- Ca3AsCl3 (Pm-3m, cubic): r2SCAN+rVV10 energy above hull 0.0 meV/atom, cohesive energy 4.31 eV/atom, density 2.68 g/cm³
- TaNb2VC4 (P3m1, trigonal), constrained to the TaNb2SiC4 lattice: PBEsol lowest optical phonon at the zone centre (negative if imaginary) 73.18 cm⁻¹